Calculated properties

Formula; Symmetry; Theory; Remark; Result
K2NaAlP2; Ibam; HSE06 hybrid DFT; -; magnetic moment 0.00 μB per formula unit
Ti6AuZn; #200; r2SCAN meta-GGA; -; net magnetic moment 0.00 μB per formula unit
La2MnO4; #139; r2SCAN meta-GGA; -; total magnetic moment 4.51 μB per formula unit
alpha-CsCrCl3; P63/mmc; DFT (PBE); -; total magnetic moment per formula unit 0.00 μB
CaMn4O5; C2/m; r²SCAN+U; -; total magnetic moment 0.00 μB per formula unit
VWSe4; #187; DFT (PBE); -; net moment per formula unit 0.90 μB
Sr2Mn4SiGe3; #38; r2SCAN meta-GGA; another spin order may be lower; total spin moment 15.80 μB/formula unit
Ba2V2O7; #2; r2SCAN meta-GGA; -; magnetic moment per formula unit 0.00 μB
ErSiS; P3m1; r2SCAN meta-GGA; 4f moments left out; net moment 0.00 μB/formula unit
GeV2S7; #1; r²SCAN+rVV10; -; magnetic moment per formula unit 0.00 μB
Ba3Mg26P6; #123; r2SCAN meta-GGA; -; total spin moment per formula unit 0.00 μB
Ta4Ge; #65; r2SCAN meta-GGA; -; total spin moment per formula unit 0.00 μB
Zr3NbOs3Si2; #189; r2SCAN meta-GGA; -; total magnetic moment 0.00 μB per formula unit
CoNiW2O8; #12; r2SCAN meta-GGA; another spin order may be lower; magnetic moment 5.00 μB per formula unit
ScTiCu4Ga2; P4/mmm; EV93; another spin order may be lower; net moment 0.77 μB/formula unit
CePtZn; #62; r2SCAN meta-GGA; -; total magnetic moment per formula unit 1.0 μB
CaSm2Mo4O16; #15; HSE06 hybrid DFT; 4f moments left out; total spin moment 0.00 μB/formula unit
NaLa2Zr2Ta3S10; #38; r2SCAN meta-GGA; -; total magnetic moment 0.00 μB per formula unit
Ca2Pd3Ga; R-3m; r2SCAN meta-GGA; -; magnetic moment 0.00 μB per formula unit
Na3FeO4; #31; HSE03; other calculations of this phase find no net moment; magnetic moment per formula unit 3.00 μB
BaGe2Se5; #227; r²SCAN+rVV10; -; net moment per formula unit 0.00 μB
hexagonal CsMnF3; #194; PBE+U; -; net moment per formula unit 0.00 μB
Pb5Ta4O15; #164; r²SCANh; -; magnetic moment 0.00 μB per formula unit
SrZnO2; #63; r²SCAN+U; -; magnetic moment 0.00 μB per formula unit